Calculated properties

## KLaO2 in R-3m, No. 166, at 5 gigapascals
DFT-PBEsol results
minimum optical phonon frequency ω_min at the Γ point (imaginary modes negative): 108.7 1/cm
Tr(κL)/3 at 300 K: 7.282 W/(m·K)
lattice contribution to the thermal conductivity normal to the c axis at 300 K: 8.692 W/(m·K)
lattice thermal conductivity κL along c at 300 K: 4.463 W/(m·K)
directionally averaged lattice thermal conductivity at 300 K without isotope scattering: 7.313 W/(m·K)